Simulation summary

Task: estimate the MACE-MPA-0 (machine-learned potential) result for TlYbO2 [R-3m] (remark: doubtful: it relaxed to a cell whose proportions differ from the given one's by over 8%).
Answer: volume of the conventional unit cell (hexagonal axes, 12 atoms) 178.9 Å³ and volume per atom 14.91 Å³

Q: What does DFT-r2SCAN give for kalininite (zinc thiochromite)?
A: The volume of the conventional unit cell (Z = 8) is 1001 Å³.